DFT results

trigonal CoNiSn2 (P-3m1) was studied in PBE, where its cell volume V equals 71.09 Å³ and its number of atoms in the cell equals 4. tetragonal RuRhNi2 (I-4m2) was studied in r2SCAN, where its cell volume equals 96.43 Å³ and its number of formula units Z equals 2. tetragonal ThNiCuGe2 (P4/nmm) was studied in r2SCAN, where its unit cell volume (10 atoms) equals 171.4 Å³. Within r2SCAN, ZnGa2SnO6 (R3) is found to have a volume of the conventional unit cell (hexagonal axes) of 315.2 Å³, a number of atoms in the cell of 30 and a volume per atom of 10.51 Å³. TaNbC2 (P-6m2) was studied in r2SCAN, where its cell volume equals 157.4 Å³ and its number of formula units Z equals 3. rhombohedral NaMgAlH6 (R3) was studied in r2SCAN, where its unit-cell volume (hexagonal axes) equals 283.5 Å³ and its number of atoms in the cell equals 27. orthorhombic Hf4N (Cmmm) was studied in SCAN+rVV10, where its cell volume V equals 179.6 Å³ and its number of atoms in the cell equals 10. Within r2SCAN, zinc-blende ZnO is found to have a unit cell volume of 95.06 Å³, a number of formula units Z of 4 and a volume per atom of 11.88 Å³. Sn2SiO4 (C2/c) was studied in r2SCAN+rVV10, where its unit-cell volume (28 atoms) equals 449.4 Å³. Within AM05, tetragonal bismuth tantalate (I4_1/a) is found to have a volume of the conventional unit cell of 318.1 Å³, a number of atoms in the cell of 24 and a volume per atom of 13.25 Å³. Within PBEsol, trigonal GaAlAsSb (P3m1) is found to have a volume of the conventional unit cell of 102.9 Å³ and a number of formula units Z of 1. Within r2SCAN, trigonal TlNaAg2Se2 (P-3m1) is found to have a unit cell volume (Z = 1) of 145.9 Å³ and a volume per atom of 24.32 Å³.